DFT results

K2LiTa6O12(PO4)3 (No. 1)
functional: r²SCAN
energy above the hull (EAH): 0.0 meV/atom
cohesive energy per atom: 6.47 eV atom⁻¹
density ρ: 5.18 g/cm3
formation energy with SOC: -2.876 eV atom⁻¹

NbRuAs (No. 216)
functional: r²SCAN
energy above the hull (EAH): 0.0 meV/atom
cohesive energy per atom: 5.80 eV atom⁻¹
density ρ: 8.54 g/cm3

Li9Mg3(PO4)4F3 (No. 173)
functional: r²SCAN
energy above the hull (EAH): 8 meV/atom
cohesive energy per atom: 5.11 eV atom⁻¹
density ρ: 2.76 g/cm3

Rb2Sb4O11 (No. 12)
functional: r²SCAN
energy above the hull (EAH): 0.0 meV/atom
cohesive energy per atom: 4.21 eV atom⁻¹
density ρ: 5.15 g/cm3
formation energy with SOC: -1.671 eV atom⁻¹

Cs2KAlCl6 (No. 225)
functional: r2SCAN+rVV10
energy above the hull (EAH): 0.0 meV/atom
cohesive energy per atom: 3.62 eV atom⁻¹
density ρ: 3.09 g/cm3

Sr2AcTaN4 (No. 31)
functional: r²SCAN
energy above the hull (EAH): 3 meV/atom
cohesive energy per atom: 5.62 eV atom⁻¹
density ρ: 6.58 g/cm3
formation energy with SOC: -1.337 eV atom⁻¹

Mg2ScNpN4 (P2/m)
functional: r²SCAN
energy above the hull (EAH): 51 meV/atom
cohesive energy per atom: 5.32 eV atom⁻¹
density ρ: 6.74 g/cm3
formation energy with SOC: -1.471 eV atom⁻¹

BaAs (P-62m)
functional: r2SCAN+rVV10
energy above the hull (EAH): 1 meV/atom
cohesive energy per atom: 3.95 eV atom⁻¹
density ρ: 4.93 g/cm3

Ac2NbVO6 (No. 148)
functional: r2SCAN+U
energy above the hull (EAH): 33 meV/atom
density ρ: 8.52 g/cm3
formation energy with SOC: -3.243 eV atom⁻¹

AuInTe2 (No. 49)
functional: r2SCAN+rVV10
energy above the hull (EAH): 24 meV/atom
cohesive energy per atom: 3.13 eV atom⁻¹
density ρ: 7.30 g/cm3
formation energy with SOC: -0.239 eV atom⁻¹

Ba3Fe2IrO9 (P-3m1)
functional: r2SCAN+U
energy above the hull (EAH): 9 meV/atom
density ρ: 7.23 g/cm3
formation energy with SOC: -2.200 eV atom⁻¹

K3LuIr2O9 (P63/mmc)
functional: r²SCAN
energy above the hull (EAH): 0.0 meV/atom
cohesive energy per atom: 4.82 eV atom⁻¹
density ρ: 6.36 g/cm3
formation energy with SOC: -1.714 eV atom⁻¹

TlSrIO6 (No. 149)
functional: r²SCAN
energy above the hull (EAH): 8 meV/atom
cohesive energy per atom: 3.66 eV atom⁻¹
density ρ: 6.19 g/cm3
formation energy with SOC: -1.178 eV atom⁻¹

FeSbS (No. 61)
functional: r²SCAN
energy above the hull (EAH): 127 meV/atom
cohesive energy per atom: 3.63 eV atom⁻¹
density ρ: 7.12 g/cm3
formation energy with SOC: -0.238 eV atom⁻¹
measured: FeSbS (gudmundite, P21/c): density 6.72 g/cm³

Cs2InTiCl6 (Immm)
functional: r2SCAN+U+rVV10
energy above the hull (EAH): 35 meV/atom
density ρ: 3.41 g/cm3

K3Tl3CdI8 (No. 166)
functional: r2SCAN+rVV10
energy above the hull (EAH): 44 meV/atom
cohesive energy per atom: 2.59 eV atom⁻¹
density ρ: 4.64 g/cm3
formation energy with SOC: -1.030 eV atom⁻¹

C12H16FeN2O8 (No. 2)
functional: r2SCAN+rVV10
energy above the hull (EAH): 149 meV/atom
cohesive energy per atom: 4.84 eV atom⁻¹
density ρ: 1.87 g/cm3

TeS2O8 (No. 12)
functional: r2SCAN+rVV10
energy above the hull (EAH): 100 meV/atom
cohesive energy per atom: 3.99 eV atom⁻¹
density ρ: 3.63 g/cm3
formation energy with SOC: -1.128 eV atom⁻¹

SrBiFeTiO6 (No. 146)
functional: r2SCAN+U
energy above the hull (EAH): 21 meV/atom
density ρ: 6.65 g/cm3
formation energy with SOC: -2.431 eV atom⁻¹

Zn7P10 (Fdd2)
functional: r²SCAN
energy above the hull (EAH): 71 meV/atom
cohesive energy per atom: 2.84 eV atom⁻¹
density ρ: 4.17 g/cm3

TlIrP2S7 (No. 5)
functional: r²SCAN
energy above the hull (EAH): 46 meV/atom
cohesive energy per atom: 3.72 eV atom⁻¹
density ρ: 4.33 g/cm3
formation energy with SOC: -0.371 eV atom⁻¹

C14H8F16I2N2 (No. 2)
functional: r2SCAN+rVV10
energy above the hull (EAH): 295 meV/atom
cohesive energy per atom: 4.49 eV atom⁻¹
density ρ: 2.49 g/cm3
formation energy with SOC: -0.844 eV atom⁻¹

CsY2Ag3S5 (No. 63)
functional: r²SCAN
energy above the hull (EAH): 0.0 meV/atom
cohesive energy per atom: 4.35 eV atom⁻¹
density ρ: 5.04 g/cm3

Ba2Sn3S8 (C2/m)
functional: r2SCAN+rVV10
energy above the hull (EAH): 75 meV/atom
cohesive energy per atom: 4.14 eV atom⁻¹
density ρ: 4.14 g/cm3
formation energy with SOC: -1.098 eV atom⁻¹